First-principles data

4H-Si in P63/mmc was studied in PET-OMat-S (machine-learned potential), where its unit cell volume (8 atoms) equals 163.4 Å³.
KPd3Tl2 in P6/mmm was studied in DFT-r2SCAN, where its unit cell volume equals 132.9 Å³ and its number of atoms in the cell equals 6.
Within r²SCAN+D3(BJ), BaSrTe2O8 in R-3 is found to have a unit cell volume (hexagonal axes) of 600.8 Å³ and a number of formula units Z of 3.
ZrGeCl6 in P-31m was studied in rev-vdW-DF2, where its unit cell volume equals 225.9 Å³ and its number of atoms in the cell equals 8.
Within GFN1-xTB (tight binding), W7Re in C2/m is found to have a unit cell volume (16 atoms) of 272.1 Å³.
SiPN3 in P21 was studied in r²SCAN+rVV10, where its unit cell volume equals 111.2 Å³ and its number of formula units Z equals 2.
Within DFT-r2SCAN, AlInV2O8 in C2/m is found to have a unit cell volume of 291.0 Å³ and a number of formula units Z of 2.
Rb2Fe2US4 in C2/m was studied in DFT-r2SCAN, where its unit cell volume (18 atoms) equals 424.8 Å³ and its volume per atom equals 23.60 Å³.
GaAlTeS in P3m1 was studied in HSE06+D3, where its unit cell volume (4 atoms) equals 106.1 Å³ and its volume per atom equals 26.53 Å³.
Na3YBr6 (sodium yttrium bromide) in P21/c was studied in r²SCAN+rVV10, where its unit cell volume equals 573.2 Å³ and its number of atoms in the cell equals 20.
Within r²SCAN+U+rVV10, FeRhO2(SO4) in C2 is found to have a unit cell volume (36 atoms) of 444.2 Å³.
Bi2TeSe2 in C2/m was studied in GFN1-xTB (tight binding), where its unit cell volume equals 542.2 Å³ and its number of formula units Z equals 4.
TiMo2Al in F-43m was studied in EAM (force field), where its unit cell volume equals 271.4 Å³ and its number of atoms in the cell equals 16.
Na2HF in P4/mmm was studied in DFT-PBEsol, where its unit cell volume equals 51.74 Å³ and its number of atoms in the cell equals 4.
Within DFT-r2SCAN, KGaSi in P63/mmc is found to have a unit cell volume (6 atoms) of 162.1 Å³.
Ti2Nb3Ru in P63/mmc was studied in DFT-r2SCAN, where its unit cell volume equals 213.1 Å³ and its number of atoms in the cell equals 12.
In4B3P7 in Imm2 was studied in PET-MAD-S 1.6 (machine-learned potential), where its unit cell volume equals 523.0 Å³ and its number of formula units Z equals 2.
Within DFT-r2SCAN, Ti2NbBi in P42/mmc is found to have a unit cell volume of 151.2 Å³ and a number of atoms in the cell of 8.
Within DFT-r2SCAN, Sr2CeO4 in Pbam is found to have a unit cell volume of 228.8 Å³, a number of formula units Z of 2 and a volume per atom of 16.34 Å³.
K4NaIn2SbTe4S4 in P-42m was studied in r²SCAN+rVV10, where its unit cell volume equals 491.5 Å³ and its number of formula units Z equals 1.
Sn2InTaO6 in P4/mmm was studied in r²SCAN+rVV10, where its unit cell volume equals 135.5 Å³, its number of atoms in the cell equals 10 and its volume per atom equals 13.55 Å³.
EuAg2Si2 in I4/mmm was studied in PET-OMat-S (machine-learned potential), where its unit cell volume (10 atoms) equals 196.8 Å³.
TaRh2 in P-1 was studied in DFT-HSE06, where its unit cell volume (6 atoms) equals 89.18 Å³.
Pb2SiGe2 in Cm was studied in BEEF-vdW, where its unit cell volume equals 614.8 Å³, its number of atoms in the cell equals 20 and its volume per atom equals 30.74 Å³.
Within DFT-r2SCAN, La3Rh2InGa2 in Amm2 is found to have a unit cell volume of 387.5 Å³ and a number of atoms in the cell of 16.
MgCd4S5 in I-4 was studied in DFT-r2SCAN, where its unit cell volume equals 495.8 Å³ and its number of formula units Z equals 2.
Rb2Na2HgAs2 in R-3m was studied in DFT-r2SCAN, where its unit cell volume (hexagonal axes, Z = 3) equals 750.7 Å³.
Within r²SCAN+rVV10, Li4Ba3Bi4 in Immm is found to have a unit cell volume of 662.6 Å³ and a number of atoms in the cell of 22.
CuTe (copper(II) telluride) in P-6m2 was studied in DFT-HSE06, where its unit cell volume equals 51.96 Å³ and its number of atoms in the cell equals 2.
Pb3Ge2Sn in I-4m2 was studied in DFT-r2SCAN, where its unit cell volume equals 407.6 Å³ and its number of formula units Z equals 2.
Within DFT (LDA), YNbO4 (yttrium niobate) in P21/c is found to have a unit cell volume (12 atoms) of 152.4 Å³.
MgAg2SiTe3S in Cm was studied in PET-MAD-S 1.6+D3(BJ) (machine-learned potential), where its unit cell volume equals 446.7 Å³, its number of formula units Z equals 2 and its volume per atom equals 27.92 Å³.